Computed values

Compound; Space group; System; Functional; Remark; Result
La₃CuO₂S₃; Pnma, #62; v_Cu; DD-RSH-CAM; further charges may be stable; "transition level above valence band (0/-1) 0.54 eV; transition level below conduction band (0/-1) 1.62 eV"
AuSbO₃; C2/m, #12; N_O, 8j, frac. coords. 0.13 0.19 0.33; r2SCAN with HSE06 band edges; The perfect crystal gains by a distortion that a defect or a carrier set off in another calculation, so it is probably unstable at 0 K, and these numbers are for the undistorted form; "transition level above valence band (0/-1) 0.16 eV; transition level below conduction band (0/-1) 0.36 eV"
Ag₈GeS₆; Pna2₁, #33; v_S, Wyckoff site 4a, x = 0.12, y = 0.27, z = -0.01; r2SCAN with HSE06 band edges; further charges may be stable; "transition level above valence band (+2/0) 0.29 eV; transition level below conduction band (+2/0) 1.24 eV"
monoclinic Ga₂O₃; -; v_Ga, crystallographic site 4i, (x, y, z) = (0.09, 0, 0.29); r2SCAN with HSE06 band edges; further charges may be stable; "transition level above valence band (+3/+2) 0.60 eV; transition level below conduction band (+3/+2) 3.58 eV; transition level above valence band (+2/+1) 1.23 eV; transition level below conduction band (+2/+1) 2.95 eV; transition level above valence band (+1/-2) 1.79 eV; transition level below conduction band (+1/-2) 2.39 eV"
CuAu-ordered InGaP2; P-4m2; P on Ga's site; r2SCAN with HSE06 band edges; -; "transition level above valence band (+2/+1) 0.81 eV; transition level below conduction band (+2/+1) 0.94 eV; transition level above valence band (+1/0) 1.02 eV; transition level below conduction band (+1/0) 0.73 eV; transition level above valence band (0/-1) 1.68 eV; transition level below conduction band (0/-1) 0.07 eV"
Cd₂Ge₂As₃P; C2, #5; O_P; HSE06; -; "transition level above valence band (+1/-1) 0.60 eV; transition level below conduction band (+1/-1) 0.22 eV"
Mg₃CdTe₄; P4̄m2, #115; v_Te, Wyckoff site 2g, x = 0, y = 0.5, z = 0.63; DD-RSH-CAM; -; "transition level above valence band (+2/0) 1.67 eV; transition level below conduction band (+2/0) 1.73 eV; transition level above valence band (0/-1) 2.98 eV; transition level below conduction band (0/-1) 0.41 eV; transition level above valence band (-1/-2) 3.12 eV; transition level below conduction band (-1/-2) 0.28 eV"
CdPdF₆; R3̄, #148; Ag_Cd; HSE06; -; "transition level above valence band (+1/0) 0.70 eV; transition level below conduction band (+1/0) 3.38 eV; transition level above valence band (0/-1) 2.85 eV; transition level below conduction band (0/-1) 1.24 eV"
Ba2InNbO6; Fm-3m; O vacancy; DD-RSH-CAM; -; "transition level above valence band (+2/+1) 3.80 eV; transition level below conduction band (+2/+1) 2.48 eV; transition level above valence band (+1/0) 3.82 eV; transition level below conduction band (+1/0) 2.46 eV; transition level above valence band (0/-1) 4.92 eV; transition level below conduction band (0/-1) 1.36 eV"
Ba₃Y₂O₆; I4/mmm, #139; Cl_O, 4e site (0, 0, 0.3); HSE06; further charges may be stable; "transition level above valence band (+1/0) 3.33 eV; transition level below conduction band (+1/0) 0.65 eV"
La₂Si₂O₇ glass; -; H_O, average over sites; r2SCAN; "the same calculation in HSE06 failed its lab check; a learned potential made the glass"; "transition level above valence band (+1/0) 4.19 eV; transition level above valence band (0/-1) 3.27 eV; transition level above valence band (+1/-1) 3.73 eV"
GaN; -; Gaᵢ; r2SCAN with HSE06 band edges; further charges may be stable; "transition level above valence band (+3/+2) 1.86 eV; transition level below conduction band (+3/+2) 1.34 eV; transition level above valence band (+2/+1) 2.30 eV; transition level below conduction band (+2/+1) 0.90 eV; transition level above valence band (+1/0) 3.17 eV; transition level below conduction band (+1/0) 0.03 eV"
SnGeO₄; I4₁md, #109; Cl_O, 8b position, fractional coordinates 0, 0.19, 0.73; HSE06; -; "transition level above valence band (+1/0) 3.04 eV; transition level below conduction band (+1/0) 0.01 eV"
SbAsSe₃; Pnma, #62; F_Se, 4c site (0.17, 0.25, 0.97); r2SCAN+rVV10 with HSE06 band edges; -; "transition level above valence band (+1/-1) 0.79 eV; transition level below conduction band (+1/-1) 0.14 eV"
cubic Y2O3; Ia-3; As on Y's site, site 8a at 0 0 0; DD-RSH-CAM; -; "transition level above valence band (+2/0) 3.45 eV; transition level below conduction band (+2/0) 3.61 eV; transition level above valence band (0/-2) 5.56 eV; transition level below conduction band (0/-2) 1.49 eV"
ThNF; R3̄m, #166; Hᵢ; r2SCAN with HSE06 band edges; further charges may be stable; "transition level above valence band (+1/-1) 1.67 eV; transition level below conduction band (+1/-1) 1.62 eV"
amorphous ZrO2; -; Be on Zr's site, mean over sites; r2SCAN; "the same calculation in HSE06 failed its lab check; a learned potential made the glass"; "transition level above valence band (0/-1) 1.19 eV; transition level above valence band (-1/-2) 0.36 eV; transition level above valence band (0/-2) 0.77 eV"
Sb₂S₃; C2/m, #12; P_S, crystallographic site 4i, (x, y, z) = (0.15, 0, 0.17); HSE06; -; "transition level above valence band (+1/-1) 0.51 eV; transition level below conduction band (+1/-1) 1.26 eV"
Ge₂SiO₆; C2/c, #15; Sb_Ge; HSE06; -; "transition level above valence band (+1/0) 3.40 eV; transition level below conduction band (+1/0) 2.50 eV; transition level above valence band (0/-1) 3.50 eV; transition level below conduction band (0/-1) 2.40 eV"
zinc-blende GaAs; F-43m; Cu on Ga's site next to Mg on Ga's site; r2SCAN; -; "transition level above valence band (-1/-2) 0.31 eV; transition level above valence band (-2/-3) 0.81 eV"
Sr₂ScGaS₅; Cmc2₁, #36; Hᵢ; HSE06; -; "transition level above valence band (+1/-1) 2.31 eV; transition level below conduction band (+1/-1) 0.62 eV"
MgO; Fm-3m; vacancy of Mg next to a vacancy of O; r2SCAN; -; "transition level above valence band (+1/0) -0.05 eV; transition level above valence band (0/-1) 3.00 eV; transition level above valence band (-1/-2) 4.33 eV"
SrZr₆O₂F₂₂; P6₃mc, #186; Zr_Sr; HSE06; "further charges may be stable; The perfect crystal gains by a distortion that a defect or a carrier set off in another calculation, so it is probably unstable at 0 K, and these numbers are for the undistorted form"; "transition level above valence band (+2/0) 5.98 eV; transition level below conduction band (+2/0) 0.79 eV"
CaCu₂S₂; P3̄m1, #164; Mg_Cu; r2SCAN with HSE06 band edges; -; "transition level above valence band (+1/0) 2.40 eV; transition level below conduction band (+1/0) 0.02 eV"
rhombohedral Bi₂Te₃; -; Te_Bi; DD-RSH-CAM; -; "transition level above valence band (+1/-1) 0.46 eV; transition level below conduction band (+1/-1) 0.26 eV"
rock-salt SrSe; -; Y_Sr; r2SCAN+rVV10 with HSE06 band edges; further charges may be stable; "transition level above valence band (+1/0) 3.00 eV; transition level below conduction band (+1/0) 0.06 eV"
SrSeO₃; P2₁/c, #14; S_O, 4e site (0.35, -0.06, 0.77); DD-RSH-CAM; -; "transition level above valence band (+4/0) 1.65 eV; transition level below conduction band (+4/0) 5.97 eV"
Sr₂ZnP₂; Cmc2₁, #36; Srᵢ; HSE06; further charges may be stable; "transition level above valence band (+2/+1) 1.28 eV; transition level below conduction band (+2/+1) 0.27 eV; transition level above valence band (+1/0) 1.33 eV; transition level below conduction band (+1/0) 0.21 eV"
Ca₂TiO₄; Pnma, #62; Nb_Ti; HSE06; -; "transition level above valence band (+1/0) 4.71 eV; transition level below conduction band (+1/0) 1.12 eV; transition level above valence band (0/-1) 5.77 eV; transition level below conduction band (0/-1) 0.06 eV"
AgAlO₂; Pna2₁, #33; Mn_Al; DD-RSH-CAM; further charges may be stable; "transition level above valence band (+1/0) 1.13 eV; transition level below conduction band (+1/0) 2.77 eV"
SrGa₂O₄; P2₁/c, #14; Gaᵢ; DD-RSH-CAM; -; "transition level above valence band (+3/+1) 4.54 eV; transition level below conduction band (+3/+1) 2.39 eV"
CaGeO₃; P1̄, #2; Al_Ge, crystallographic site 2i, (x, y, z) = (0.48, 0.44, 0.81); r2SCAN with HSE06 band edges; further charges may be stable; "transition level above valence band (+2/0) 1.00 eV; transition level below conduction band (+2/0) 4.22 eV; transition level above valence band (0/-1) 1.32 eV; transition level below conduction band (0/-1) 3.90 eV"